Pt4CoAl5 [P4/mmm, tetragonal] / r²SCAN / cell volume 138.6 Å³ / number of atoms in the cell 10 / volume per atom 13.86 Å³
BaSrZrTiO6 [F-43m] / MACE-MPA-0+D3(BJ) (machine-learned potential) / volume of the conventional unit cell 543.7 Å³ / number of formula units Z 4
Li7Sn2 [Cmmm, orthorhombic] / PET-OMAD-S (machine-learned potential) / volume of the conventional unit cell (Z = 4) 619.4 Å³
CdInGaTe4 [I-4, tetragonal] / r²SCAN+rVV10 / unit cell volume (Z = 2) 466.8 Å³ / volume per atom 33.34 Å³
Rb3Bi2ScS6 [C2/m] / r²SCAN+rVV10 / volume of the unit cell 645.6 Å³ / number of formula units Z 2
NaRh3B [P6/mmm, hexagonal] / HSE06 / conventional cell volume (10 atoms) 138.2 Å³
Hf3TiO8 [Immm, orthorhombic] / GGA-PBEsol / unit-cell volume 286.4 Å³ / number of formula units Z 2 / volume per atom 11.93 Å³
cubic CaSnO3 / r²SCAN / volume of the conventional unit cell (5 atoms) 64.80 Å³ / volume per atom 12.96 Å³
Ga5AlN6 [P3m1, trigonal] / GGA-PBEsol / unit-cell volume 134.7 Å³ / number of atoms in the cell 12 / volume per atom 11.23 Å³
Mg3Zr2 [R-3m] / TM / unit-cell volume (hexagonal axes, Z = 3) 341.9 Å³
Ba2FeZnN [P4/mmm, tetragonal] / HSE06 (remark: not the ground state; doubtful) / unit-cell volume 117.9 Å³ / number of formula units Z 1
rock-salt NbC [Fm-3m, cubic] / OFR2 / volume of the conventional unit cell (8 atoms) 89.30 Å³ / volume per atom 11.16 Å³
w-BN / GGA-PBEsol / unit cell volume 23.53 Å³ / number of formula units Z 2 / volume per atom 5.882 Å³
Pd [R-3m, rhombohedral] / r²SCAN / unit-cell volume (hexagonal axes, 9 atoms) 135.1 Å³
Ag4SrPbO4 [C2] / GGA-PBEsol / conventional cell volume (Z = 2) 348.0 Å³
Ag2ZnI4 [I-4, tetragonal] / HISS+SOC / unit cell volume 509.8 Å³ / number of atoms in the cell 14